Simulation summary

Q: What does PBEsol give for PdPtNi2V2 (Pmm2)?
A: The DOS within ~0.4 eV of EF is 0.836 states/eV per atom, the GH is 100.5 GPa, the polycrystalline Young's modulus (Hill) is 265.0 GPa, the highest Γ-point phonon frequency of the simulation cell is 274.0 cm^-1, the enthalpy of mixing ΔH_mix from the Pmm2 end members V2Pt3Pd and V2Ni3Pd is -12.04 meV/atom and the Poisson's ratio (Voigt–Reuss–Hill average) is 0.318.

Task: estimate the r²SCAN result for Ag substituting for Si in ThSi2-type YSi2 (I41/amd) (12.5% Ag).
Answer: DOS within ~0.4 eV of EF 0.312 states/eV per atom

Task: estimate the HSE06 result for HgZn3MnZr (R3m).
Answer: DOS within ~0.4 eV of EF 0.476 states/eV per atom, spin polarisation near the Fermi level -29.30 % and largest local magnetic moment (spin contribution) 4.047 Bohr magnetons

Task: estimate the r2SCAN+rVV10 result for a neutral iron vacancy defect (site 1 of 4) in Co5Fe11 (P4/mmm) (32-atom cell).
Answer: DOS within ~0.4 eV of EF 0.388 states/eV per atom, spin polarisation near the Fermi level -32.78 %, M_tot per cell 75.05 Bohr magnetons and largest local magnetic moment (spin contribution) 3.008 Bohr magnetons

Q: What does PBEsol give for silver at the molybdenum position in Mo2NbTi (P4/mmm) (1 in 16)?
A: The DOS within ~0.4 eV of EF is 1.040 states/eV per atom.

Task: estimate the HISS result for a neutral As interstitial in AuAsTe (Pnma) (24-atom cell).
Answer: DOS within ~0.4 eV of EF 0.214 states/eV per atom

Q: What does LDA give for zinc at the gallium position in Ga2Sc5Te (Fmmm) (1 in 8)?
A: The DOS within ~0.4 eV of EF is 1.184 states/eV per atom.

Task: estimate the r²SCAN result for bismuth at the gold position in B11 AuTi (P4/nmm) (12.5% Bi).
Answer: DOS within ~0.4 eV of EF 0.668 states/eV per atom

Task: estimate the HSE06 result for PdPt3Te4 (C2/m).
Answer: DOS within ~0.4 eV of EF 0.419 states/eV per atom, highest Γ-point phonon frequency of the simulation cell 165.0 cm^-1 and enthalpy of mixing ΔH_mix from the P63/mmc end members PdTe and PtTe -11.18 meV/atom

Q: What does SCAN+rVV10 give for In2Pd2Au7 (Immm)?
A: The DOS within ~0.4 eV of EF is 0.307 states/eV per atom.

Q: What does r²SCAN give for Ni12PtFeCo4 (P-1) (+1% uniaxial strain along [100])?
A: The DOS within ~0.4 eV of EF is 0.935 states/eV per atom, the spin polarisation near the Fermi level is -69.95 %, the largest local magnetic moment (spin contribution) is 3.096 Bohr magnetons, the energy relative to the unstrained structure is 0.959 meV/atom and the longitudinal stress in uniaxial tension (+) or compression (−) is 2.692 GPa.

Task: estimate the MS-B86bl result for platinum monoboride (I4/mmm).
Answer: DOS within ~0.4 eV of EF 0.104 states/eV per atom